First-principles data

At the r²SCAN+U level, Bi<sub>2</sub>CoO<sub>5</sub> (No. 15) shows an electrons per atom (filled shells, Bi 6s) of 1.6, a band centre from the valence band top (filled shells, Bi 6s) of -8.68 eV, an electrons per atom (filled shells, Bi 6p) of 1.2, a band centre from the valence band top (filled shells, Bi 6p) of -4.27 eV, an electrons per atom (filled shells, Co 3d) of 6.8 and a band centre from the valence band top (filled shells, Co 3d) of -4.74 eV. According to r²SCAN+U, Li<sub>5</sub>PuO<sub>5</sub> (No. 12) has an electrons per atom (filled shells, Pu 6d) of 1.7, a band centre from the valence band top (filled shells, Pu 6d) of -3.60 eV, an electrons per atom (filled shells, Pu 5f) of 4.7, a band centre from the valence band top (filled shells, Pu 5f) of -1.51 eV, an electrons per atom (filled shells, O 2p) of 5.0 and a band centre from the valence band top (filled shells, O 2p) of -2.40 eV. At the r²SCAN+rVV10 level, Sr<sub>2</sub>Ag<sub>4</sub>BiSb<sub>3</sub> (No. 115) shows an electrons per atom (filled shells, Sb 5s) of 1.8, a band centre from the Fermi level (filled shells, Sb 5s) of -9.53 eV, an electrons per atom (filled shells, Sb 5p) of 4.2 and a band centre from the Fermi level (filled shells, Sb 5p) of -2.80 eV. According to DFT (r2SCAN), Ba3Tm4O9 (R32) has an electrons per atom (filled shells, Ba 5p) of 5.9, a band centre from the valence band top (filled shells, Ba 5p) of -10.95 eV, an electrons per atom (filled shells, Tm 5d) of 1.3, a band centre from the valence band top (filled shells, Tm 5d) of -1.95 eV, an electrons per atom (filled shells, O 2p) of 5.1 and a band centre from the valence band top (filled shells, O 2p) of -1.29 eV. According to DFT (r2SCAN), CuNiSe<sub>4</sub> (No. 12) has an electrons per atom (filled shells, Cu 3d) of 9.5, a band centre from the Fermi level (filled shells, Cu 3d) of -3.34 eV, an electrons per atom (filled shells, Ni 3d) of 8.6, a band centre from the Fermi level (filled shells, Ni 3d) of -2.71 eV, an electrons per atom (filled shells, Se 4p) of 4.3 and a band centre from the Fermi level (filled shells, Se 4p) of -3.70 eV. At the DFT (r2SCAN) level, Ga<sub>2</sub>Ti<sub>2</sub>O<sub>7</sub> (No. 14) shows an electrons per atom (filled shells, O 2p) of 4.9 and a band centre from the valence band top (filled shells, O 2p) of -2.26 eV. According to DFT (r2SCAN), CoPd<sub>3</sub>Cu<sub>2</sub> (No. 123) has an electrons per atom (filled shells, Co 3d) of 7.6, a band centre from the Fermi level (filled shells, Co 3d) of -2.73 eV, an electrons per atom (filled shells, Pd 4d) of 9.4, a band centre from the Fermi level (filled shells, Pd 4d) of -2.91 eV, an electrons per atom (filled shells, Cu 3d) of 9.8 and a band centre from the Fermi level (filled shells, Cu 3d) of -2.22 eV. At the DFT (r2SCAN) level, NiMn<sub>2</sub>Te<sub>4</sub> (No. 12) shows an electrons per atom (filled shells, Te 5p) of 4.5 and a band centre from the Fermi level (filled shells, Te 5p) of -3.21 eV.